Formula; Symmetry; System; Functional; Remark; Result
monoclinic Na3ScF6 (sodium hexafluoroscandate); P21/c, no. 14; native scandium interstitial (Sc_i), in the growth regime where the defect forms most readily; r2SCAN with HSE06 band edges; -; defect formation energy ΔHD,q (q = -1, EF = EV) 12.94 eV
sinnerite (Cu6As4S9); -; hydrogen in an interstitial position (H_i), in the growth regime where the defect forms most readily; r2SCAN with HSE06 band edges; -; "defect formation energy ΔHD,q (q = +1, EF = EV) 1.15 eV; defect formation energy ΔHD,q (q = -1, EF = EV) 1.90 eV"
yttrium gallium garnet (Y3Ga5O12); -; magnesium on the gallium site (Mg_Ga), 16a site (0, 0, 0), most favorable growth conditions for the defect; r2SCAN with HSE06 band edges; further charges may be stable; "defect formation energy ΔHD,q (q = +1, EF = EV) 2.15 eV; defect formation energy ΔHD,q (q = 0, EF = EV) 1.58 eV; defect formation energy ΔHD,q (q = -1, EF = EV) 2.69 eV"
tetragonal VZnAgO4; I-4, no. 82; lithium on the zinc site (Li_Zn), equilibrated with the crystal's decomposition phases; r2SCAN with HSE06 band edges; further charges may be stable; "defect formation energy ΔHD,q (q = 0, EF = EV) 1.33 eV; defect formation energy ΔHD,q (q = -1, EF = EV) 2.37 eV"
rhombohedral Ba2MgB2O6; R-3m, no. 166; silicon on the boron site (Si_B), in the growth regime where the defect forms most readily; r2SCAN with HSE06 band edges; -; "defect formation energy ΔHD,q (q = 0, EF = EV) 2.42 eV; defect formation energy ΔHD,q (q = -1, EF = EV) 5.90 eV"
monoclinic Dy2OS2; P21/c, no. 14; thulium on the dysprosium site (Tm_Dy), 4e site, x = 0.08, y = 0.14, z = 0.32, in the growth limit that most favours the defect; r2SCAN with HSE06 band edges; -; "defect formation energy ΔHD,q (q = +1, EF = EV) 0.00 eV; defect formation energy ΔHD,q (q = 0, EF = EV) 0.09 eV"
NaSn2(PO4)3; R-3c; interstitial H, in the growth that favours it most; r2SCAN with HSE06 band edges; -; "defect formation energy ΔHD,q (q = +1, EF = EV) -1.73 eV; defect formation energy ΔHD,q (q = 0, EF = EV) 2.72 eV; defect formation energy ΔHD,q (q = -1, EF = EV) 6.17 eV"
tetragonal silicon disulfide; I-42d, no. 122; silicon vacancy (V_Si), in the growth regime where the defect forms most readily; r2SCAN with HSE06 band edges; further charges may be stable; "defect formation energy ΔHD,q (q = +3, EF = EV) 0.76 eV; defect formation energy ΔHD,q (q = +2, EF = EV) 0.31 eV; defect formation energy ΔHD,q (q = +1, EF = EV) 1.32 eV; defect formation energy ΔHD,q (q = 0, EF = EV) 2.27 eV; defect formation energy ΔHD,q (q = -1, EF = EV) 4.89 eV; defect formation energy ΔHD,q (q = -2, EF = EV) 7.59 eV"
2H-tungsten diselenide; -; rhodium on the tungsten site (Rh_W), in the growth regime where the defect forms most readily; r2SCAN+rVV10 with HSE06 band edges; -; "defect formation energy ΔHD,q (q = +3, EF = EV) 2.40 eV; defect formation energy ΔHD,q (q = +2, EF = EV) 2.07 eV; defect formation energy ΔHD,q (q = +1, EF = EV) 2.01 eV; defect formation energy ΔHD,q (q = 0, EF = EV) 2.58 eV; defect formation energy ΔHD,q (q = -1, EF = EV) 3.34 eV; defect formation energy ΔHD,q (q = -2, EF = EV) 4.73 eV"
2H delafossite copper indium oxide; -; carbon on the oxygen site (C_O), in the growth regime where the defect forms most readily; r2SCAN with HSE06 band edges; -; "defect formation energy ΔHD,q (q = 0, EF = EV) 6.53 eV; defect formation energy ΔHD,q (q = -1, EF = EV) 7.81 eV; defect formation energy ΔHD,q (q = -2, EF = EV) 9.83 eV"
LiTa3O8; C2/c; F on O's site, site 8f at 0.15 0.05 0.06, in the growth that favours it most; r2SCAN with HSE06 band edges; further charges may be stable; "defect formation energy ΔHD,q (q = +1, EF = EV) -3.78 eV; defect formation energy ΔHD,q (q = 0, EF = EV) 0.82 eV"
monoclinic MgCa5Te6; C2/m, no. 12; tellurium vacancy (V_Te), 4i site at (0.26, 0, 0.74), under the growth conditions most favorable for the defect; r2SCAN+rVV10 with HSE06 band edges; further charges may be stable; "defect formation energy ΔHD,q (q = +2, EF = EV) -0.69 eV; defect formation energy ΔHD,q (q = +1, EF = EV) 0.57 eV; defect formation energy ΔHD,q (q = 0, EF = EV) 2.29 eV"
tetragonal BiMgBaF; P4/nmm, no. 129; cobalt on the magnesium site (Co_Mg), in the growth regime where the defect forms most readily; r2SCAN+rVV10 with HSE06 band edges; -; "defect formation energy ΔHD,q (q = +3, EF = EV) 2.38 eV; defect formation energy ΔHD,q (q = +2, EF = EV) 1.63 eV; defect formation energy ΔHD,q (q = 0, EF = EV) 1.39 eV; defect formation energy ΔHD,q (q = -1, EF = EV) 2.03 eV; defect formation energy ΔHD,q (q = -2, EF = EV) 4.12 eV"
monoclinic Al2Ag2Se3S; C2, no. 5; fluorine on the sulfur site (F_S), in the growth regime where the defect forms most readily; r2SCAN with HSE06 band edges; -; "defect formation energy ΔHD,q (q = +1, EF = EV) 0.35 eV; defect formation energy ΔHD,q (q = 0, EF = EV) 2.51 eV; defect formation energy ΔHD,q (q = -1, EF = EV) 3.85 eV"
tetragonal ordered CdTe0.5Se0.5; P-4m2, no. 115; nitrogen on the tellurium site (N_Te), in the growth regime where the defect forms most readily; r2SCAN+rVV10 with HSE06 band edges; -; "defect formation energy ΔHD,q (q = +1, EF = EV) 3.98 eV; defect formation energy ΔHD,q (q = 0, EF = EV) 3.47 eV; defect formation energy ΔHD,q (q = -1, EF = EV) 3.53 eV"
Ag2ZnSiSe4; I-4; Mn on Zn's site, in the growth that favours it most; r2SCAN with HSE06 band edges; -; defect formation energy ΔHD,q (q = -1, EF = EV) 2.76 eV
monoclinic Ba2SiSe4; P21/m, no. 11; native selenium interstitial (Se_i), in the growth regime where the defect forms most readily; r2SCAN+rVV10 with HSE06 band edges; -; "defect formation energy ΔHD,q (q = +2, EF = EV) 0.31 eV; defect formation energy ΔHD,q (q = +1, EF = EV) 0.57 eV; defect formation energy ΔHD,q (q = 0, EF = EV) 1.07 eV; defect formation energy ΔHD,q (q = -1, EF = EV) 3.57 eV; defect formation energy ΔHD,q (q = -2, EF = EV) 5.79 eV"
chalcopyrite-type CuPN2; -; sulfur on the nitrogen site (S_N), equilibrated with the crystal's decomposition phases; r2SCAN with HSE06 band edges; -; "defect formation energy ΔHD,q (q = +1, EF = EV) 1.48 eV; defect formation energy ΔHD,q (q = 0, EF = EV) 4.17 eV; defect formation energy ΔHD,q (q = -1, EF = EV) 6.45 eV"
rhombohedral WSc6O12; R-3, no. 148; chlorine on the oxygen site (Cl_O), 18f position, fractional coordinates 0.02, 0.18, 0.88, synthesis conditions most favouring the defect; r2SCAN with HSE06 band edges; further charges may be stable; defect formation energy ΔHD,q (q = 0, EF = EV) 2.44 eV
monoclinic Ga4SiO8; C2/m, no. 12; manganese on the gallium site (Mn_Ga), 4i site at (0.46, 0, 0.28), under the growth conditions most favorable for the defect; r2SCAN with HSE06 band edges; further charges may be stable; defect formation energy ΔHD,q (q = -1, EF = EV) 4.04 eV
triclinic GaZn3AgS5; P1, no. 1; hydrogen in an interstitial position (H_i), in the growth regime where the defect forms most readily; r2SCAN with HSE06 band edges; -; "defect formation energy ΔHD,q (q = +1, EF = EV) 0.39 eV; defect formation energy ΔHD,q (q = -1, EF = EV) 4.01 eV"
tetragonal ordered Cd0.2Zn0.8O; I-4m2, no. 119; cadmium-on-zinc antisite defect (Cd_Zn), 4e site, x = 0, y = 0, z = 0.39, in the growth limit that most favours the defect; r2SCAN with HSE06 band edges; -; defect formation energy ΔHD,q (q = 0, EF = EV) 0.39 eV
Pb4ZrTi3O12; I4mm; Bi on Pb's site, in the growth that favours it most; r2SCAN with HSE06 band edges; further charges may be stable; defect formation energy ΔHD,q (q = +1, EF = EV) -1.73 eV
double perovskite TaNdSr2O6; -; oxygen vacancy (V_O), 4e site, x = 0.18, y = 0.04, z = 0.27, in the growth limit that most favours the defect; r2SCAN with HSE06 band edges; further charges may be stable; "defect formation energy ΔHD,q (q = +2, EF = EV) -6.14 eV; defect formation energy ΔHD,q (q = +1, EF = EV) -2.63 eV; defect formation energy ΔHD,q (q = 0, EF = EV) 1.78 eV"